{"formula": "ScZnBi", "sg": "I4/mmm, no. 139", "xc": "r2SCAN", "cell volume V (12 atoms) [Å³]": 280.3}
{"formula": "CdZnCl4", "sg": "P2/c, no. 13", "xc": "HSE06+D3", "cell volume V [Å³]": 270.0, "number of atoms in the cell": 12}
{"formula": "LaNi2Ir3", "sg": "P6/mmm", "xc": "r2SCAN", "cell volume V [Å³]": 97.20, "number of formula units Z": 1}
{"formula": "Ba3ZnON2", "sg": "P4/mmm, no. 123", "xc": "r2SCAN", "cell volume V [Å³]": 154.6, "number of formula units Z": 1}
{"formula": "Ba2SnTiO6", "sg": "P4/mmm, no. 123", "xc": "CHGNet 0.3.0+D3(BJ) (machine-learned potential)", "cell volume V (Z = 1) [Å³]": 136.7}
{"formula": "barium pyrocarbonate", "sg": "P2/c, no. 13", "xc": "r2SCAN", "cell volume V [Å³]": 228.0, "number of atoms in the cell": 16}
{"formula": "ScInGa2O6", "sg": "P-3m1", "xc": "MACE-MPA-0+D3(BJ) (machine-learned potential)", "cell volume V [Å³]": 114.8, "number of atoms in the cell": 10}
{"formula": "Sr2MgV2O8", "sg": "R-3m, no. 166", "xc": "HSE06", "cell volume V (hexagonal axes, Z = 3) [Å³]": 524.6, "volume per atom [Å³]": 13.45}
{"formula": "NaEr2Hg6", "sg": "P6/mmm, no. 191", "xc": "r2SCAN", "cell volume V [Å³]": 208.6, "number of atoms in the cell": 9}
{"formula": "BaSrPt2Ga2Sn4", "sg": "Amm2, no. 38", "xc": "r2SCAN", "cell volume V [Å³]": 494.3, "number of formula units Z": 2, "volume per atom [Å³]": 24.71}
{"formula": "TaAlN", "sg": "P4/nmm", "xc": "LAK", "cell volume V (6 atoms) [Å³]": 80.69, "volume per atom [Å³]": 13.45}
{"formula": "L-Mg2NF", "xc": "r2SCAN+rVV10", "cell volume V [Å³]": 173.6, "number of atoms in the cell": 16}
{"formula": "La2RhCuB2N2", "sg": "P-4m2, no. 115", "xc": "HSE06", "cell volume V (Z = 1) [Å³]": 109.6}
{"formula": "LuScAl2O6", "sg": "P4/mmm", "xc": "PBEsol", "cell volume V [Å³]": 96.02, "number of formula units Z": 1}
{"formula": "Sc3IrGa2Al3", "sg": "P-62m, no. 189", "xc": "r2SCAN", "cell volume V (9 atoms) [Å³]": 158.0}
{"formula": "Hf2TiVO8", "sg": "P-1", "xc": "PBEsol", "cell volume V (Z = 1) [Å³]": 134.1}
{"formula": "YZrRu2", "sg": "P4/mmm, no. 123", "xc": "r2SCAN", "cell volume V (4 atoms) [Å³]": 73.20}
{"formula": "Ag3Cu2", "sg": "C2/m, no. 12", "xc": "vdW-DF-cx", "cell volume V (Z = 2) [Å³]": 148.9, "volume per atom [Å³]": 14.89}
{"formula": "Tl2PdF3Cl", "sg": "Amm2, no. 38", "xc": "WC", "cell volume V (Z = 2) [Å³]": 299.6, "volume per atom [Å³]": 21.40}
{"formula": "Na2Bi3Sc2TiOs3O18", "sg": "P3", "xc": "HSE06", "cell volume V (Z = 1) [Å³]": 364.0}
{"formula": "KNb24C12O8", "sg": "P-3m1", "xc": "r2SCAN", "cell volume V (Z = 1) [Å³]": 648.5}
{"formula": "layered perovskite Na2La2Ti3O10", "xc": "r2SCAN", "cell volume V [Å³]": 422.3, "number of formula units Z": 2, "volume per atom [Å³]": 12.42}
{"formula": "HfTe2Se", "sg": "P21/m", "xc": "r2SCAN+rVV10", "cell volume V [Å³]": 224.6, "number of atoms in the cell": 8}
{"formula": "MgCdGe2P3As", "sg": "P1, no. 1", "xc": "SevenNet-l3i5+D3(BJ) (machine-learned potential)", "cell volume V [Å³]": 181.6, "number of formula units Z": 1}